First-principles data

At the DFT-r2SCAN level, neutral Va_As in V2CAs MAX phase (As-rich) shows a defect formation energy (no ionic relaxation) of 1.77 eV and a ΔM_net of 0.0 μ_B.

At the r2SCAN+rVV10 level, Sr2In3Bi2 [C2/m] shows a Bi quadrupolar coupling constant CQ (absolute value) of 352 MHz and a maximum bismuth nuclear quadrupole resonance (NQR) frequency of 55.4 MHz.

At the DFT-r2SCAN level, MgSe2 [Pnnm] shows a bulk modulus K of 53 GPa.

At the SCAN+rVV10 level, Pt3STe3Se2 [R3] shows a theoretical Eg of 0.00 eV.

According to r2SCAN+SOC, Ba4Sn2O [P21/m] (remark: The undoped crystal's own electrons and holes change the coefficient by 10 μV/K or more up to 10²⁰ per cm³ at 300 K, up to 10²⁰ at 600 K and up to 10²⁰ at 900 K, and the second set's often at heavier doping and lower temperature too. Those values, of which some even have their sign reversed, hang on the overlap, and on giving electrons and holes the same relaxation time. r2SCAN can close a real gap. HSE06 gives these bands no gap) has an undoped electrical conductivity over relaxation time at room temperature of 5.2 ×10¹⁸ per Ω m s, an undoped electrical conductivity over relaxation time at 600 K of 9.1 ×10¹⁸ per Ω m s and an undoped electrical conductivity over relaxation time at 900 K of 12 ×10¹⁸ per Ω m s.

According to r2SCAN+rVV10, KGeSb [R-3m] has a theoretical density of 4.10 g cm⁻³, an energy relative to the most stable decomposition products of 38 meV per atom and a cohesion energy of 2.93 eV atom⁻¹.

At the r2SCAN+U+rVV10 level, β-FeMoO4 shows a largest atom-resolved magnetic moment of 3.45 μ_B, a saturation magnetisation μ_0M_s of 0.00 T and a FM stabilisation energy against the most favourable competing order of -1 meV per magnetic atom.

According to r2SCAN with HSE06 band edges, Be_i in K2Na4Be2O5 [P42/mnm] (in the growth that favours it most) (remark: further charges may be stable) has a formation energy at the VBM for charge state +2 of -1.81 eV, a formation energy at the VBM for charge state +1 of 1.11 eV and a formation energy at the VBM for charge state 0 of 4.99 eV.

At the r2SCAN+rVV10 level, KLaSiS4 [P21/m] shows an elastic constant C44 of 11.6 GPa, an elastic constant C55 of 16.0 GPa, an elastic constant C66 of 4.4 GPa, an elastic constant C15 of -11.5 GPa, an elastic constant C25 of 0.9 GPa and an elastic constant C35 of 0.0 GPa.

According to r2SCAN+rVV10 with HSE06 band edges, the GeO2(10-10) (P3121)/AlGaN2(100) (Pmc21) [wurtzite (11-20)] heterojunction has a valence band offset ΔEv (positive if lower in AlGaN2) of -1.20 eV and a conduction band offset ΔEc (positive if lower in AlGaN2) of -0.16 eV.

At the DFT-r2SCAN level, ScRuGa [P-62m] shows an optical reflectivity R at 450 nm of 47 %, an optical reflectivity R at 550 nm of 51 %, an optical reflectivity R at 633 nm of 58 % and an optical reflectivity R at 650 nm of 58 %.

According to DFT-r2SCAN, YSeF [P4/nmm] has a dE_g/dP of -28.3 meV/GPa, a theoretical V(dE_g/dV) of 2.79 eV, a theoretical change in the smallest direct energy gap per unit volumetric strain of 2.79 eV and a bulk modulus under hydrostatic loading of 98.7 GPa.

At the DFT-r2SCAN level, CsNO2 [P3121] shows a N quadrupolar coupling constant CQ (absolute value) of 5.83 MHz, a maximum nitrogen nuclear quadrupole resonance (NQR) frequency of 4.85 MHz, an electric field gradient (EFG) Vzz at oxygen nuclei of -19.8 ×10²¹ V/m², a quadrupole asymmetry parameter for oxygen of 0.52, an O quadrupolar coupling constant CQ (absolute value) of 12.2 MHz and a maximum oxygen nuclear quadrupole resonance (NQR) frequency of 3.50 MHz.

According to DFT-r2SCAN, RbNd(CO3)2 [C2/c] has a hole mass along an axis tilted 21° from [101] of 3.1 m_0, a b-axis hole effective mass of 6.1 m_0 and a hole mass along an axis tilted 9° from [10−1] of 17 m_0.

At the r2SCAN+SOC level, Cr6Ni16Si7 [Fm-3m] shows a net spin magnetization of 0.29 T.

According to DFT-r2SCAN, Mg2InSi [P21/m] has an electric field gradient (EFG) Vzz at indium nuclei of -8.77 ×10²¹ V/m², a quadrupole asymmetry parameter for indium of 0.41, an In quadrupolar coupling constant CQ (absolute value) of 164 MHz, a maximum indium nuclear quadrupole resonance (NQR) frequency of 26.9 MHz, an electric field gradient (EFG) Vzz at silicon nuclei of -1.12 ×10²¹ V/m² and a quadrupole asymmetry parameter for silicon of 0.70.